Calculations on Fe₂Ni₈Rh (space group C2/m, #12) with r2SCAN meta-GGA yield a nearest neighbours (Fe–Ni) of 2.44 Å, a nearest neighbours (Ni–Ni) of 2.46 Å and a nearest neighbours (Fe–Rh) of 2.53 Å. With r2SCAN+rVV10, we obtain for Na₃PuHf₂Te₆ (space group C2/m, #12) a nearest neighbours (Hf–Te) of 2.91 Å, a nearest neighbours (Na–Te) of 3.07 Å and a nearest neighbours (Pu–Te) of 3.12 Å. With r2SCAN meta-GGA, we obtain for Ba₂(OH)₂BrCl (space group P3m1, #156) a nearest neighbours (O–H) of 0.97 Å, a nearest neighbours (Ba–O) of 2.66 Å, a nearest neighbours (H–Cl) of 3.01 Å and a nearest neighbours (H–Br) of 3.09 Å. With r2SCAN meta-GGA, we obtain for MnNi₄Ga (space group C2/m, #12) a nearest neighbours (Ni–Ga) of 2.49 Å, a nearest neighbours (Ni–Ni) of 2.49 Å and a nearest neighbours (Mn–Ni) of 2.51 Å. Calculations on Tl₅Nb₂S₄Br₉ (space group Immm, #71) with r2SCAN+rVV10 yield a nearest neighbours (S–S) of 2.01 Å, a nearest neighbours (Nb–S) of 2.50 Å, a nearest neighbours (Nb–Br) of 2.68 Å and a nearest neighbours (Tl–Br) of 3.20 Å. Calculations on CsKBiO₃ (space group C2/c, #15) with r2SCAN meta-GGA yield a nearest neighbours (Bi–O) of 2.06 Å, a nearest neighbours (K–O) of 2.58 Å and a nearest neighbours (Cs–O) of 3.22 Å. Calculations on Ca₂CoZnC (space group P4/mmm, #123) with r2SCAN meta-GGA yield a nearest neighbours (Co–C) of 1.81 Å, a nearest neighbours (Ca–C) of 2.55 Å and a nearest neighbours (Ca–Zn) of 3.13 Å. Calculations on Tl₃AgMg₂F₉ (space group C2/m, #12) with r2SCAN meta-GGA yield a nearest neighbours (Mg–F) of 1.99 Å, a nearest neighbours (Ag–F) of 2.07 Å and a nearest neighbours (Tl–F) of 2.86 Å. Calculations on YNbRu₂ (space group Fm3̄m, #225) with r2SCAN meta-GGA yield a nearest neighbours (Nb–Ru) of 2.82 Å and a nearest neighbours (Y–Ru) of 2.82 Å. Calculations on CeAuGe (space group P63/mmc) with r2SCAN meta-GGA yield a nearest neighbours (Au–Ge) of 2.57 Å and a nearest neighbours (Ce–Au) of 3.28 Å. Calculations on Rb6CaBr8 (space group R-3) with r2SCAN+rVV10 yield a nearest neighbours (Ca–Br) of 2.91 Å and a nearest neighbours (Rb–Br) of 3.41 Å. Calculations on BaPtSeO₆ (space group P312, #149) with r2SCAN meta-GGA yield a nearest neighbours (Se–O) of 1.82 Å, a nearest neighbours (Pt–O) of 2.01 Å and a nearest neighbours (Ba–O) of 2.66 Å. With r2SCAN meta-GGA, we obtain for CaMgAl₃ (space group I4̄m2, #119) a nearest neighbours (Al–Al) of 2.55 Å, a nearest neighbours (Mg–Al) of 2.74 Å and a nearest neighbours (Ca–Al) of 3.33 Å. With r2SCAN meta-GGA, we obtain for Ni₅PdPt₄ (space group P4/mmm, #123) a nearest neighbours (Ni–Pt) of 2.60 Å and a nearest neighbours (Ni–Pd) of 2.61 Å. Calculations on Rb₇ZrP₄ (space group Pmn2₁, #31) with r2SCAN+rVV10 yield a nearest neighbours (Zr–P) of 2.53 Å, a nearest neighbours (Rb–P) of 3.25 Å and a nearest neighbours (Rb–Rb) of 3.38 Å. With r2SCAN+U, we obtain for Ba₂CrF₆ (space group P2₁/c, #14) a nearest neighbours (Cr–F) of 1.97 Å and a nearest neighbours (Ba–F) of 2.63 Å. With r2SCAN+rVV10, we obtain for C₁₄H₂₄N₆O₁₂S₂Zn (space group P1̄, #2) a nearest neighbours (H–O) of 0.98 Å, a nearest neighbours (N–H) of 1.01 Å, a nearest neighbours (H–C) of 1.09 Å, a nearest neighbours (C–O) of 1.23 Å, a nearest neighbours (N–C) of 1.35 Å and a nearest neighbours (O–S) of 1.53 Å. With r2SCAN+rVV10, we obtain for NaCl₅ (space group Cm, #8) a nearest neighbours (Cl–Cl) of 2.01 Å and a nearest neighbours (Na–Cl) of 2.68 Å. With r2SCAN meta-GGA, we obtain for Y₂MgRu₂ (space group C2/c, #15) a nearest neighbours (Ru–Ru) of 2.43 Å, a nearest neighbours (Mg–Ru) of 2.72 Å and a nearest neighbours (Y–Ru) of 2.94 Å. With r2SCAN meta-GGA, we obtain for Mg₄Ag₃ (space group I4/mmm, #139) a nearest neighbours (Mg–Ag) of 2.83 Å. Calculations on Pd9AuZn2 (space group P4/mmm) with r2SCAN meta-GGA yield a nearest neighbours (Pd–Zn) of 2.71 Å, a nearest neighbours (Pd–Pd) of 2.72 Å and a nearest neighbours (Pd–Au) of 2.78 Å. Calculations on PbMgCdCl₆ (space group P3̄1c, #163) with r2SCAN+rVV10 yield a nearest neighbours (Mg–Cl) of 2.50 Å, a nearest neighbours (Cd–Cl) of 2.62 Å and a nearest neighbours (Pb–Cl) of 2.89 Å. With r2SCAN meta-GGA, we obtain for Nb₅GaAs₂ (space group I4/mcm, #140) a nearest neighbours (Ga–Ga) of 2.57 Å, a nearest neighbours (Nb–Nb) of 2.57 Å and a nearest neighbours (Nb–As) of 2.68 Å. Calculations on CrMn₂Rh (space group P4/mmm, #123) with r2SCAN meta-GGA yield a nearest neighbours (Cr–Mn) of 2.64 Å and a nearest neighbours (Mn–Rh) of 2.64 Å.